First-principles data

- SnZn4Se2Te3 in R3m: DFT-PBEsol cell volume per atom 25.1 Å^3/atom
- AlGd₃O in No. 115, at p = 3 GPa: HSE12s cell volume per atom 21.3 Å^3/atom